Calculated properties

r2SCAN predicts that Ba2AgTeO6 in I4/m has an average electron effective mass of 3.30 m₀. r2SCAN + SOC predicts that copper(I) chloride in Pa-3 (remark: The undoped crystal's own electrons and holes change the coefficient by 10 μV/K or more up to 10¹⁸ per cm³ at 600 K and up to 10¹⁹ at 900 K, and the second set's often at heavier doping and lower temperature too. Those values, of which some even have their sign reversed, hang on the gap, and on giving electrons and holes the same relaxation time. r2SCAN usually makes a gap too narrow. HSE06 gives these bands a gap of 2.13 eV) has a thermoelectric power of the undoped crystal at 600 K with density-of-states scattering of -641 μV K⁻¹ and a thermoelectric power of the undoped crystal at 900 K with density-of-states scattering of -409 μV K⁻¹.